Simulation summary

Crystal	Symmetry	Theory	Cell volume per atom [Å^3/atom]
MgGa₂Se₄ (magnesium gallium selenide)	P2/m	rev-vdW-DF2	25
Fe₈Ti₃V	R3m	DFT-r2SCAN	13
O₁₂Rb₂TcU₃	R-3m	DFT-r2SCAN	18
BrCl₂Rb₃	P-3m1	DFT (LDA)	34
La₂Pt₈Si	Amm2	DFT-r2SCAN	19
Heusler FeCo2Ge	Fm-3m	SOGGA	11
YLuH4S4Cl2	Pm	PET-MAD-S 1.6 (machine-learned potential)	19
MoTa₆	I4/mmm	DFT-PBEsol	17
BaCs₆F₈	Fm-3m	DFT-r2SCAN	29
Ni₃Ti₄	P6/mmm	DFT (LDA)	13
AgBr₂	P-1	r2SCAN+rVV10	27
Ti3N	P6322	DFT-r2SCAN	14
CdI₄V	C2/m	optB88-vdW	34
W2RuIr5	Amm2	DFT-r2SCAN	14
BaLaAgTe2S	Cmcm	r2SCAN+rVV10	31
BiF₇Kr	P2₁/c	r2SCAN+rVV10	16